Q: What does r²SCAN give for Sr8Pt2Au3 (No. 65)?
A: The interband contribution to ε2 at 3 eV is 3.9 and the interband contribution to ε2 at 5 eV is 5.3.

Q: What does r²SCAN give for Sc2MgIr4Al (No. 123)?
A: The interband contribution to ε2 at 0.5 eV is 11, the interband contribution to ε2 at 0.75 eV is 7.4, the interband contribution to ε2 at 1 eV is 14, the interband contribution to ε2 at 1.25 eV is 27, the interband contribution to ε2 at 1.5 eV is 33 and the interband contribution to ε2 at 2 eV is 20.

Q: What does r²SCAN give for Nb3VRu2 (No. 65)?
A: The interband contribution to ε2 at 3 eV is 24 and the interband contribution to ε2 at 5 eV is 17.

Q: What does r2SCAN+rVV10 give for La6Si2AsTe3 (C2/m)?
A: The interband contribution to ε2 at 3 eV is 9.1 and the interband contribution to ε2 at 5 eV is 9.0.